Computed values

Compound & Symmetry & Method & Result \\
\hline
SnPbGe7Si & Cm, monoclinic & BEEF-vdW & cell volume V 537.2 Å³; number of formula units Z 2 \\
BiTeCl & P6_3mc, hexagonal & PBE0 & cell volume V 216.7 Å³; number of atoms in the cell 6 \\
In4Al4SbAs7 & R3m & DFT-PBEsol & cell volume V (hexagonal axes) 1255 Å³; number of formula units Z 3 \\
WC-type NbN & P-6m2 & DFT-PBE & cell volume V (Z = 1) 21.73 Å³; volume per atom 10.87 Å³ \\
KCrF6 & R-3, rhombohedral & r2SCAN+U & cell volume V (hexagonal axes, 24 atoms) 330.2 Å³ \\
HfSiN2 & P4/mmm, tetragonal & DFT-PBE & cell volume V (4 atoms) 44.83 Å³; volume per atom 11.21 Å³ \\
La2GeBrCl & P3m1 & r2SCAN+rVV10 & cell volume V 156.8 Å³; number of formula units Z 1 \\
SrZnSb2 & Pnma, orthorhombic & r2SCAN+rVV10 & cell volume V (Z = 4) 441.6 Å³ \\